{"formula": "LaY4AlO9", "sg": "Cm", "xc": "r2SCAN", "energy of formation [eV/atom]": -3.74}
{"formula": "Sc4Zr2Si6O19N2", "sg": "C2/m, monoclinic", "xc": "r2SCAN", "energy of formation [eV/atom]": -3.20}